Simulation summary

Within HSE06, NbMoTi₄Si₂C₈ [Pm] is found to have a cell volume of 197.1 Å³, a number of formula units Z of 1 and a volume per atom of 12.32 Å³.
Ir2PdCd3 [Cmmm] was studied in r²SCAN, where its cell volume (12 atoms) equals 198.9 Å³.